First-principles data

[self-consistent phonons (a learned potential corrected by r2SCAN, on DFT's structure as the potential relaxed it when warm)] FeAlSi (I4mm), temperature: 300: S_vib (300 K, SCPH, r2SCAN-corrected MLIP) = 62.1 J/(mol K), temperature above which the structure is dynamically stable by SCPH with a machine-learning potential corrected to r2SCAN = 0.0 K, anharmonicity measure σ^A at room temperature without zero-point motion (SCPH, r2SCAN-corrected potential) = 0.17
[self-consistent phonons (a learned potential corrected by r2SCAN, on DFT's structure as the potential relaxed it when warm)] tetragonal TiFe4Si3 (P4/mmm), temperature: 300: S_vib (300 K, SCPH, r2SCAN-corrected MLIP) = 147.2 J/(mol K), temperature above which the structure is dynamically stable by SCPH with a machine-learning potential corrected to r2SCAN = 0.0 K, anharmonicity measure σ^A at room temperature without zero-point motion (SCPH, r2SCAN-corrected potential) = 0.12